{"formula": "Bi3AsS3", "sg": "P21/m", "case": "electrons", "xc": "r²SCAN + SOC", "remark": "The undoped crystal's own electrons and holes change the coefficient by 10 μV/K or more up to 10¹⁹ per cm³ at 300 K, up to 10¹⁹ at 600 K and up to 10²⁰ at 900 K, and the second set's often at heavier doping and lower temperature too. Those values, of which some even have their sign reversed, hang on the gap, and on giving electrons and holes the same relaxation time. r2SCAN usually makes a gap too narrow. HSE06 gives these bands a gap of 0.05 eV", "Seebeck coefficient (1e+18 cm⁻³ doping, 600 K) [μV/K]": 29, "Seebeck coefficient (1e+19 cm⁻³ doping, 600 K) [μV/K]": -28, "Seebeck coefficient (1e+20 cm⁻³ doping, 600 K) [μV/K]": -119}